Computed values

Task: estimate the r2SCAN meta-GGA result for MoRh6Ir2 (C2/m, #12).
Answer: elastic constant (C44) 216 GPa, elastic constant (C55) 161 GPa, elastic constant (C66) 213 GPa, elastic constant (C15) 35.2 GPa, elastic constant (C25) 7.8 GPa and elastic constant (C35) -40.9 GPa